{"compound": "monoclinic hafnium oxide", "space_group": "P21/c, monoclinic", "system": "indium on the hafnium site paired with silicon on the hafnium site", "method": "PBE0", "remark": "the host may rearrange around In_Hf–Si_Hf(+1)", "ε(0/+1) − E_v [eV]": 0.81}